Calculated properties

* HP2-SiS₂ (No. 14), V_Si defect, site 4e at 0.06 0.14 0.34: r2SCAN with HSE06 band edges number of singly occupied orbitals in the +2 charge state 0.00, number of singly occupied orbitals in the +1 charge state 1, number of singly occupied orbitals in the 0 charge state 0.00, number of singly occupied orbitals in the -2 charge state 0.00
* Ge₅Si₈C (No. 160), -3% biaxial strain in the (0001) plane, other dimensions held: DFT (r2SCAN) electronic density of states near the Fermi level (within about 0.4 eV) 0.076 states/eV per atom, strain energy 27.20 meV atom⁻¹, mean in-plane stress σ_∥ (positive = tensile) -7.781 GPa